Computed values

α-BiB<sub>3</sub>O<sub>6</sub> [C2]
functional: r2SCAN
magnetic moment: 0.0 μB/atom